Calculated properties

We ran r²SCAN on Sc12AlSe16 (P-4m2) and found that its volume of the unit cell (Z = 1) is 645.2 Å³.